First-principles data

r2SCAN+rVV10 predicts that B1 C8 Rb1 in #40 has a total magnetic moment of 0.00 μB per formula unit. DFT-r2SCAN predicts that Co1 O7 Ru1 Sr3 in #107 has a magnetic moment of 0.00 μB/formula unit. r2SCAN+U predicts that Na2 Ni1 O4 Ti1 in #15 has a total spin moment of 0.00 μB/formula unit. DFT-r2SCAN gives Cd3 Hg1 Mn2 Te6 in #156 (remark: not the ground state) a magnetic moment of 10.00 μB/formula unit.